First-principles data

Q: What does r2SCAN meta-GGA give for Ru on the In site (Ru_In) in amorphous InO (atomic ratio In:O = 40:60) (site-averaged) (remark: the same calculation in HSE06 failed its lab check; a learned potential made the glass; only 3 of 6 sites gave a value)?
A: The (0/-) thermodynamic transition level above the valence band edge is 2.40 eV.

Q: What does HSE06 hybrid DFT give for Ti on the Ta site (Ti_Ta) in amorphous TaO (atomic ratio Ta:O = 28.6:71.4) (site-averaged) (remark: this method failed its lab check; a learned potential made the glass)?
A: The (0/-) thermodynamic transition level above the valence band edge is 1.02 eV, the (0/-) thermodynamic transition level below the conduction band edge is 3.86 eV, the (-/2-) thermodynamic transition level above the valence band edge is 4.60 eV and the (-/2-) thermodynamic transition level below the conduction band edge is 0.28 eV.

Task: estimate the HSE06 hybrid DFT result for Pb on the Bi site (Pb_Bi) in monoclinic Bi2Ti2O7 (C2/m, No. 12).
Answer: (+/-) thermodynamic transition level above the valence band edge 1.13 eV and (+/-) thermodynamic transition level below the conduction band edge 2.72 eV

Task: estimate the PBE0 result for a Ge–H defect pair (Ge_La–H_i) in A-type La2O3 (remark: the host may rearrange around Ge_La–H_i(-2); some electrons of Ge_La–H_i(-3) may be the host's own; the host may rearrange around Ge_La–H_i(-3)).
Answer: (2-/3-) thermodynamic transition level above the valence band edge 5.65 eV

Task: estimate the HSE06 hybrid DFT result for N on O's site in ScO2 (C2/m) (site 4i at 0.4 0 0.55).
Answer: (+/0) thermodynamic transition level above the valence band edge 2.01 eV, (+/0) thermodynamic transition level below the conduction band edge 3.31 eV, (0/-) thermodynamic transition level above the valence band edge 2.59 eV and (0/-) thermodynamic transition level below the conduction band edge 2.73 eV

Task: estimate the r2SCAN meta-GGA result for Ge on Si's site in amorphous Hf2Si2O5N2 (mean over sites) (remark: the same calculation in HSE06 failed its lab check in oxides; a learned potential made the glass).
Answer: (+/0) thermodynamic transition level above the valence band edge 0.04 eV, (0/-) thermodynamic transition level above the valence band edge 3.00 eV, (-/2-) thermodynamic transition level above the valence band edge 1.95 eV and (0/2-) thermodynamic transition level above the valence band edge 2.47 eV

Task: estimate the r²SCAN with HSE06 band edges result for the La self-interstitial (La_i) in monoclinic LaBiO4 (C2/c, No. 15) (remark: further charges may be stable).
Answer: (3+/+) thermodynamic transition level above the valence band edge 1.86 eV

Q: What does r²SCAN with HSE06 band edges give for a Mg vacancy defect (Vac_Mg) in monoclinic Mg3Al14O24 (Cm, No. 8) (2a (0.51, 0, 0.76))?
A: The (-/2-) thermodynamic transition level above the valence band edge is 2.07 eV and the (-/2-) thermodynamic transition level below the conduction band edge is 4.36 eV.

Q: What does r²SCAN with HSE06 band edges give for Sn on As's site in Hf2RhIrAs2 (Pm) (site 1b at 0.62 0.5 0.38)?
A: The (0/-) thermodynamic transition level above the valence band edge is 0.01 eV and the (0/-) thermodynamic transition level below the conduction band edge is 0.55 eV.

Task: estimate the HSE06 hybrid DFT result for a S vacancy defect (Vac_S) in monoclinic Pt2SnS6 (C2/m, No. 12) (on the 4i (0.33, 0, 0.9) site) (remark: further charges may be stable).
Answer: (2+/+) thermodynamic transition level above the valence band edge 0.02 eV, (2+/+) thermodynamic transition level below the conduction band edge 1.91 eV, (+/0) thermodynamic transition level above the valence band edge 1.31 eV, (+/0) thermodynamic transition level below the conduction band edge 0.62 eV, (0/-) thermodynamic transition level above the valence band edge 1.79 eV and (0/-) thermodynamic transition level below the conduction band edge 0.14 eV

Task: estimate the HSE06 hybrid DFT result for an Ag vacancy defect (Vac_Ag) in tetragonal AgIn3P2Se2 (P-4m2, No. 115).
Answer: (0/-) thermodynamic transition level above the valence band edge 0.07 eV and (0/-) thermodynamic transition level below the conduction band edge 0.88 eV

Task: estimate the DD-RSH-CAM result for Sr on the Rb site (Sr_Rb) in monoclinic RbH2PO3 (P21/c, No. 14) (4e site (0.05, 0.02, 0.23)).
Answer: (+/-) thermodynamic transition level above the valence band edge 8.27 eV and (+/-) thermodynamic transition level below the conduction band edge 2.93 eV

Task: estimate the r²SCAN+rVV10 with HSE06 band edges result for N on the Se site (N_Se) in monoclinic Ba2P2Se6 (P21/c, No. 14) (4e site (0.15, 0.2, 0.96)).
Answer: (+/0) thermodynamic transition level above the valence band edge 0.24 eV, (+/0) thermodynamic transition level below the conduction band edge 2.89 eV, (0/-) thermodynamic transition level above the valence band edge 0.90 eV and (0/-) thermodynamic transition level below the conduction band edge 2.23 eV

Q: What does r²SCAN with HSE06 band edges give for Mg on the Al site (Mg_Al) in monoclinic ordered Sc0.25Al0.75N (Cm, No. 8) (2a (0.24, 0, 0.9))?
A: The (0/-) thermodynamic transition level above the valence band edge is 1.10 eV and the (0/-) thermodynamic transition level below the conduction band edge is 3.93 eV.

Q: What does HSE06 hybrid DFT give for the Ba self-interstitial (Ba_i) in rhombohedral BaTiO3 (R3m, No. 160)?
A: The (2+/+) thermodynamic transition level above the valence band edge is 3.39 eV and the (2+/+) thermodynamic transition level below the conduction band edge is 0.81 eV.

Q: What does r²SCAN with HSE06 band edges give for Al on Sn's site in Cu2CdSnS4 (Pmn21)?
A: The (0/-) thermodynamic transition level above the valence band edge is 0.07 eV and the (0/-) thermodynamic transition level below the conduction band edge is 1.06 eV.

Task: estimate the r²SCAN+rVV10 with HSE06 band edges result for a Cd-on-Ag antisite defect (Cd_Ag) in tetragonal AgCd2GaSe4 (I-42m, No. 121) (remark: further charges may be stable).
Answer: (+/0) thermodynamic transition level above the valence band edge 1.43 eV and (+/0) thermodynamic transition level below the conduction band edge 0.01 eV

Q: What does DD-RSH-CAM give for Zr on the Zn site (Zr_Zn) in cubic ZnTe?
A: The (2+/+) thermodynamic transition level above the valence band edge is 0.84 eV, the (2+/+) thermodynamic transition level below the conduction band edge is 1.97 eV, the (+/0) thermodynamic transition level above the valence band edge is 1.60 eV and the (+/0) thermodynamic transition level below the conduction band edge is 1.20 eV.

Q: What does r²SCAN with HSE06 band edges give for F on the Se site (F_Se) in monoclinic Cu2Al2SeS3 (C2, No. 5)?
A: The (+/-) thermodynamic transition level above the valence band edge is 2.08 eV and the (+/-) thermodynamic transition level below the conduction band edge is 0.77 eV.

Q: What does HSE06 hybrid DFT give for Mg on the Y site (Mg_Y) in monoclinic YCuTeS (P21/c, No. 14)?
A: The (0/-) thermodynamic transition level above the valence band edge is 0.01 eV and the (0/-) thermodynamic transition level below the conduction band edge is 1.12 eV.

Task: estimate the HSE06 hybrid DFT result for N on the Se site (N_Se) in monoclinic Zn3SeS2 (Cc, No. 9).
Answer: (0/-) thermodynamic transition level above the valence band edge 0.10 eV and (0/-) thermodynamic transition level below the conduction band edge 2.89 eV

Task: estimate the r²SCAN with HSE06 band edges result for the Al self-interstitial (Al_i) in monoclinic AlVO4 (C2/m, No. 12).
Answer: (3+/2+) thermodynamic transition level above the valence band edge 2.16 eV, (3+/2+) thermodynamic transition level below the conduction band edge 1.71 eV, (+/0) thermodynamic transition level above the valence band edge 2.70 eV and (+/0) thermodynamic transition level below the conduction band edge 1.17 eV

Task: estimate the HSE06 hybrid DFT result for a N–Te defect pair (N_P–Te_P) in zinc-blende GaP (remark: the host may rearrange around N_P–Te_P(-1)).
Answer: (+/-) thermodynamic transition level above the valence band edge 1.90 eV and (+/-) thermodynamic transition level below the conduction band edge 0.34 eV

Q: What does r2SCAN meta-GGA give for an Al–S defect pair (Al_Hf–S_O) in monoclinic HfO2 (P21/c, No. 14) (remark: a level of Al_Hf–S_O may be missing)?
A: The (3+/-) thermodynamic transition level above the valence band edge is 1.59 eV.